First-principles data

Crystal & Symmetry & Functional & Remark & Undoped conductivity over relaxation time (best conducting, 300 K) [×10¹⁸ per Ω m s] & Undoped conductivity over relaxation time (best conducting, 600 K) [×10¹⁸ per Ω m s] & Undoped conductivity over relaxation time (best conducting, 900 K) [×10¹⁸ per Ω m s] & Undoped conductivity over relaxation time (second, 300 K) [×10¹⁸ per Ω m s] & Undoped conductivity over relaxation time (second, 600 K) [×10¹⁸ per Ω m s] & Undoped conductivity over relaxation time (second, 900 K) [×10¹⁸ per Ω m s] \\
\hline
AuGeP & C2 & r2SCAN + spin-orbit coupling & The undoped crystal's own electrons and holes change the coefficient by 10 μV/K or more up to 10¹⁸ per cm³ at 600 K and up to 10¹⁹ at 900 K, and the second set's often at heavier doping and lower temperature too. Those values hang on the gap, and on giving electrons and holes the same relaxation time. r2SCAN usually makes a gap too narrow. HSE06 gives these bands a gap of 0.57 eV & 0.0020 & 0.26 & 1.9 & 0.00075 & 0.10 & 0.75 \\